DFT-r2SCAN gives Cs2LiCoC6N6 (space group Fm-3m, No. 225) a bulk modulus B of 28 GPa. DFT-r2SCAN gives SnGaSc (space group Cmcm, No. 63) a bulk modulus B of 73 GPa.